Simulation summary

| Crystal | Space group | Case | Theory | M_tot(with vacancy) − M_tot(pristine) [μ_B] |
|---|---|---|---|---|
| LaMg2Pd | Cmcm | neutral palladium vacancy (V_Pd) | r²SCAN | 0.00 |
| 1T-PtS2 | - | neutral sulfur vacancy (V_S) | r²SCANh | 0.00 |
| Cr2GeC | Cmcm | neutral germanium vacancy (V_Ge) | r²SCAN | 0.47 |
| Sc4GeSe3 | I4/mmm | neutral Sc vacancy | r²SCAN+rVV10 | 0.00 |
| Li2MgHf2N4 | Pm | neutral nitrogen vacancy (V_N) | r²SCAN | 0.00 |
| K4AlSe3 | C2/m | neutral selenium vacancy (V_Se) | r²SCAN+rVV10 | 0.00 |
| trigonal LiNbO3 | - | neutral oxygen vacancy (V_O) | r²SCAN | 0.00 |
| Ba3InRu2O9 | P63/mmc | neutral oxygen vacancy (V_O) | r²SCAN | 0.87 |